Mo2Pd9Cu intermetallic [P4/mmm, tetragonal]
functional: r2SCAN meta-GGA
mean Bader effective charge QB of Mo: 1.05 e
mean Bader effective charge QB of Pd: -0.26 e
mean Bader effective charge QB of Cu: 0.24 e

Cu4(PO4)3 [C2/c, monoclinic]
functional: r2SCAN meta-GGA
mean Bader effective charge QB of Cu: 1.37 e
mean Bader effective charge QB of P: 3.86 e
mean Bader effective charge QB of O: -1.42 e

Y4Ga6Al7 [Im-3m]
functional: r2SCAN meta-GGA
mean Bader effective charge QB of Y: 1.48 e
mean Bader effective charge QB of Ga: -1.40 e
mean Bader effective charge QB of Al: 0.36 e

MgZnAl2 [Pnma]
functional: r2SCAN meta-GGA
mean Bader effective charge QB of Mg: 1.55 e
mean Bader effective charge QB of Zn: -2.20 e
mean Bader effective charge QB of Al: 0.33 e

palladium gold fluoride PdAuF6 [P-1, triclinic]
functional: r2SCAN meta-GGA
mean Bader effective charge QB of Pd: 1.86 e
mean Bader effective charge QB of Au: 1.38 e
mean Bader effective charge QB of F: -0.54 e

C20H14N2 [P21]
functional: r2SCAN+rVV10
mean Bader effective charge QB of C: 0.08 e
mean Bader effective charge QB of H: 0.07 e
mean Bader effective charge QB of N: -1.29 e

CaSiTeO6 [P312, trigonal]
functional: r2SCAN meta-GGA
mean Bader effective charge QB of Ca: 1.69 e
mean Bader effective charge QB of Si: 3.32 e
mean Bader effective charge QB of Te: 3.45 e
mean Bader effective charge QB of O: -1.41 e

lanthanum aluminum silicide La2Al3Si [Pmm2, orthorhombic]
functional: r2SCAN meta-GGA
mean Bader effective charge QB of La: 1.37 e
mean Bader effective charge QB of Al: -0.14 e
mean Bader effective charge QB of Si: -2.32 e

In2Se [I41/amd]
functional: r2SCAN+rVV10
mean Bader effective charge QB of In: 0.46 e
mean Bader effective charge QB of Se: -0.92 e

ScNiRhZn intermetallic [F-43m, cubic]
functional: r2SCAN meta-GGA
mean Bader effective charge QB of Sc: 1.55 e
mean Bader effective charge QB of Ni: -0.54 e
mean Bader effective charge QB of Rh: -1.11 e
mean Bader effective charge QB of Zn: 0.10 e

ZrTiNi4 intermetallic [F-43m, cubic]
functional: r2SCAN meta-GGA
mean Bader effective charge QB of Zr: 1.49 e
mean Bader effective charge QB of Ti: 1.33 e
mean Bader effective charge QB of Ni: -0.70 e

sodium copper vanadium oxide NaCu3V4O12 [Im-3, cubic]
functional: r2SCAN meta-GGA
mean Bader effective charge QB of Na: 0.89 e
mean Bader effective charge QB of Cu: 1.16 e
mean Bader effective charge QB of V: 2.26 e
mean Bader effective charge QB of O: -1.12 e

Sr5Cr3O12F [P21, monoclinic]
functional: r2SCAN+U
mean Bader effective charge QB of Sr: 1.67 e
mean Bader effective charge QB of Cr: 2.07 e
mean Bader effective charge QB of O: -1.14 e
mean Bader effective charge QB of F: -0.87 e

LaMnGaO5 [Pbam]
functional: r2SCAN+U
mean Bader effective charge QB of La: 2.20 e
mean Bader effective charge QB of Mn: 2.01 e
mean Bader effective charge QB of Ga: 1.97 e
mean Bader effective charge QB of O: -1.24 e

strontium titanium nitride SrTi4N6 [Cmcm, orthorhombic]
functional: r2SCAN meta-GGA
mean Bader effective charge QB of Sr: 1.47 e
mean Bader effective charge QB of Ti: 2.04 e
mean Bader effective charge QB of N: -1.61 e

Na2TaPN4 [I-4, tetragonal]
functional: r2SCAN meta-GGA
mean Bader effective charge QB of Na: 0.86 e
mean Bader effective charge QB of Ta: 2.52 e
mean Bader effective charge QB of P: 3.58 e
mean Bader effective charge QB of N: -1.96 e

copper manganese palladium oxide CuMnPdO4 [Imma, orthorhombic]
functional: r2SCAN+U
mean Bader effective charge QB of Cu: 0.89 e
mean Bader effective charge QB of Mn: 1.80 e
mean Bader effective charge QB of Pd: 1.41 e
mean Bader effective charge QB of O: -1.03 e

MgMn2Ga2 intermetallic [P4/mbm, tetragonal]
functional: r2SCAN meta-GGA
mean Bader effective charge QB of Mn: 0.11 e
mean Bader effective charge QB of Ga: -0.80 e

CaMg2Al2 [I4/mmm]
functional: r2SCAN meta-GGA
mean Bader effective charge QB of Ca: 1.38 e
mean Bader effective charge QB of Mg: 1.34 e
mean Bader effective charge QB of Al: -2.03 e

double perovskite Ba2ZnOsO6
functional: r2SCAN meta-GGA
mean Bader effective charge QB of Ba: 1.60 e
mean Bader effective charge QB of Zn: 1.42 e
mean Bader effective charge QB of Os: 2.48 e
mean Bader effective charge QB of O: -1.18 e

antifluorite K2Se [Fm-3m]
functional: r2SCAN+rVV10
mean Bader effective charge QB of K: 0.77 e
mean Bader effective charge QB of Se: -1.54 e

MgPd7Se2 [I4/mmm]
functional: r2SCAN meta-GGA
mean Bader effective charge QB of Mg: 1.62 e
mean Bader effective charge QB of Pd: -0.19 e
mean Bader effective charge QB of Se: -0.16 e

yttrium tungsten chromium carbide Y2WCrC3 [Cm, monoclinic]
functional: r2SCAN meta-GGA
mean Bader effective charge QB of Y: 1.73 e
mean Bader effective charge QB of W: 0.94 e
mean Bader effective charge QB of Cr: 1.01 e
mean Bader effective charge QB of C: -1.80 e

FeTe2O5 [Pna21, orthorhombic]
functional: r2SCAN+U
mean Bader effective charge QB of Fe: 1.54 e
mean Bader effective charge QB of Te: 2.38 e
mean Bader effective charge QB of O: -1.26 e